Simulation summary

According to DFT (r2SCAN), SrHfN2 (P4/nmm, no. 129) has a mean on-site force constant Φ_ii of Sr of 85 N/m, a mean on-site force constant Φ_ii of Hf of 438 N/m and a mean on-site force constant Φ_ii of N of 207 N/m.
According to DFT (r2SCAN), Ti6CO2 (P-31m) has a mean on-site force constant Φ_ii of Ti of 181 N/m, a mean on-site force constant Φ_ii of C of 240 N/m and a mean on-site force constant Φ_ii of O of 183 N/m.
According to DFT (r2SCAN), Cd2OSe (Cmc2_1, no. 36) has a mean on-site force constant Φ_ii of Cd of 102 N/m, a mean on-site force constant Φ_ii of O of 140 N/m and a mean on-site force constant Φ_ii of Se of 89 N/m.
According to r2SCAN+rVV10, CsHoZnTe3 (Cmcm, no. 63) has a mean on-site force constant Φ_ii of Cs of 26 N/m, a mean on-site force constant Φ_ii of Ho of 98 N/m, a mean on-site force constant Φ_ii of Zn of 74 N/m and a mean on-site force constant Φ_ii of Te of 88 N/m.
According to DFT (r2SCAN), Ba2Zn2As2O (C2/m, no. 12) has a mean on-site force constant Φ_ii of Ba of 67 N/m, a mean on-site force constant Φ_ii of Zn of 92 N/m, a mean on-site force constant Φ_ii of As of 105 N/m and a mean on-site force constant Φ_ii of O of 80 N/m.
According to DFT (r2SCAN), La3BeInS7 (P6_3, no. 173) has a mean on-site force constant Φ_ii of La of 108 N/m, a mean on-site force constant Φ_ii of Be of 107 N/m, a mean on-site force constant Φ_ii of In of 144 N/m and a mean on-site force constant Φ_ii of S of 101 N/m.
According to DFT (r2SCAN), BaRh2Ge4S6 (Pbca, no. 61) has a mean on-site force constant Φ_ii of Ba of 56 N/m, a mean on-site force constant Φ_ii of Rh of 268 N/m, a mean on-site force constant Φ_ii of Ge of 195 N/m and a mean on-site force constant Φ_ii of S of 140 N/m.
At the DFT (r2SCAN) level, D019 ZrNi3 (P6_3/mmc, no. 194) shows a mean on-site force constant Φ_ii of Zr of 179 N/m and a mean on-site force constant Φ_ii of Ni of 141 N/m.